HSE06 run on tetragonal LaZnPO (space group P4/nmm) finished: theoretical lowest direct bandgap = 1.43 eV, theoretical E_gap with SO coupling = 1.40 eV [experiment: band gap 1.5 eV (approximate)]
r2SCAN+rVV10 run on monoclinic C₁₀H₁₆Cl₂N₄ (space group C2/c) finished: theoretical lowest direct bandgap = 4.68 eV
HSE06 run on tetragonal PrPoCl (space group P4/nmm) (remark: 4f levels left out) finished: theoretical lowest direct bandgap = 0.75 eV
HSE06 run on hexagonal CsRbY₂S₄ (space group P6̄m2) finished: theoretical lowest direct bandgap = 3.91 eV, theoretical E_gap with SO coupling = 3.18 eV
HSE06 run on hexagonal vanadium monoselenide (space group P6₃/mmc) finished: theoretical lowest direct bandgap = 2.97 eV
HSE06 run on rhombohedral Li₂CaPbCl₆ (space group R3) finished: theoretical lowest direct bandgap = 5.15 eV, theoretical E_gap with SO coupling = 4.53 eV, theoretical direct band gap with SOC = 4.53 eV
HSE06 run on monoclinic Sr₄Te₂SeS (space group P2/m) finished: theoretical lowest direct bandgap = 2.45 eV, theoretical E_gap with SO coupling = 2.19 eV, theoretical direct band gap with SOC = 2.19 eV
HSE06 run on triclinic RbAg₂CeCl₈ (space group P1̄) finished: theoretical lowest direct bandgap = 0.43 eV